First-principles data

With r2SCAN meta-GGA, we obtain for AlBP2 [R3m] a unit cell volume (hexagonal axes, Z = 3) of 191.9 Å³ and a volume per atom of 15.99 Å³. With r2SCAN meta-GGA, we obtain for cubic antiperovskite Mg3SbN a unit cell volume of 82.40 Å³, a number of formula units Z of 1 and a volume per atom of 16.48 Å³. With HSE06 hybrid DFT, we obtain for Mg2Cd4Te3Se3 [P1, #1] a unit cell volume (12 atoms) of 374.9 Å³. With rev-vdW-DF2, we obtain for CoSBr [Pmmn] a unit cell volume of 116.8 Å³ and a number of formula units Z of 2. With r2SCAN meta-GGA, we obtain for MgCu2Ge2 [I4/mmm, #139] a unit cell volume of 160.7 Å³ and a number of formula units Z of 2. With DFT (PBEsol), we obtain for LiNCO [R-3, #148] a unit cell volume (hexagonal axes, Z = 18) of 943.9 Å³ and a volume per atom of 13.11 Å³. Calculations on CdCl2-type CdBr2 with PBE+D3(BJ) yield a unit cell volume (hexagonal axes, Z = 3) of 261.4 Å³ and a volume per atom of 29.05 Å³. Calculations on φ-AgIn2 [I4/mcm, #140] with r2SCAN meta-GGA yield a unit cell volume (Z = 4) of 269.9 Å³. With DFT (PBEsol), we obtain for RbCa4P2As [P4/mmm, #123] a unit cell volume of 265.5 Å³, a number of atoms in the cell of 8 and a volume per atom of 33.19 Å³. With r2SCAN meta-GGA, we obtain for ScZrPt2 [Fm-3m, #225] a unit cell volume (16 atoms) of 291.8 Å³. Calculations on Pb2SnSeTe2 [Cm, #8] with r2SCAN meta-GGA yield a unit cell volume (Z = 4) of 783.4 Å³. Calculations on β-Ag2CdI4 [I-42m, #121] with PET-OMat-S (machine-learned potential) yield a unit cell volume (Z = 2) of 566.7 Å³. With DFT (PBE), we obtain for Ti3Pb [Pm-3m, #221] a unit cell volume (Z = 1) of 74.88 Å³. Calculations on MgGa2GeO6 [C2/c, #15] with r2SCAN meta-GGA yield a unit cell volume (80 atoms) of 848.8 Å³. Calculations on YSc2Al2N5 [C2/m, #12] with r2SCAN meta-GGA yield a unit cell volume (Z = 4) of 436.3 Å³ and a volume per atom of 10.91 Å³. With r2SCAN+rVV10, we obtain for TiMoN4H2 [Pm] a unit cell volume (8 atoms) of 79.28 Å³. With DFT-LDA, we obtain for Sn2ZrS6 [P-3m1] a unit cell volume of 193.8 Å³ and a number of atoms in the cell of 9. Calculations on RuNiSi4 [R-3m, #166] with PET-OMat-S (machine-learned potential) yield a unit cell volume (hexagonal axes, 18 atoms) of 258.1 Å³. Calculations on Na2AgAsO4 [Pmn21, #31] with r2SCAN meta-GGA yield a unit cell volume (Z = 2) of 236.3 Å³. With r2SCAN+rVV10, we obtain for Nd5Te7 [C2/m, #12] a unit cell volume of 829.9 Å³ and a number of atoms in the cell of 24. With r2SCAN meta-GGA, we obtain for AgPtO3 [Fd-3m, #227] a unit cell volume of 1011 Å³, a number of atoms in the cell of 80 and a volume per atom of 12.64 Å³. Calculations on Cu3MnSe4 [P-43m] with r2SCAN meta-GGA yield a unit cell volume of 174.0 Å³, a number of formula units Z of 1 and a volume per atom of 21.75 Å³. Calculations on otavite (CdCO3) [R-3c, #167] with DFT-LDA yield a unit cell volume (hexagonal axes, 30 atoms) of 327.5 Å³. With AM05, we obtain for fcc Li a unit cell volume of 80.51 Å³ and a number of atoms in the cell of 4. Calculations on NbRhS4 [Pmn21] with r2SCAN+rVV10 yield a unit cell volume (24 atoms) of 460.8 Å³ and a volume per atom of 19.20 Å³. Calculations on In2PAs [P3m1, #156] with DFT (PBE) yield a unit cell volume of 112.0 Å³, a number of formula units Z of 1 and a volume per atom of 28.01 Å³. With PBE+U, we obtain for Li4Mn5Ni3O16 [Cm, #8] a unit cell volume (56 atoms) of 546.0 Å³ and a volume per atom of 9.750 Å³. With r2SCAN+rVV10, we obtain for Cs2PdI4 [P4/mmm, #123] a unit cell volume of 342.7 Å³, a number of atoms in the cell of 7 and a volume per atom of 48.96 Å³. Calculations on LaMnGa [Amm2, #38] with DFT (PBE) yield a unit cell volume (Z = 10) of 679.8 Å³. Calculations on B8 BeSe with r2SCANh yield a unit cell volume of 59.04 Å³ and a number of formula units Z of 2. Calculations on CaThSi3 [Cmmm, #65] with r2SCAN+rVV10 yield a unit cell volume (20 atoms) of 462.4 Å³. With DFT (PBEsol), we obtain for MgAu2Al [Fm-3m, #225] a unit cell volume of 263.3 Å³, a number of atoms in the cell of 16 and a volume per atom of 16.46 Å³.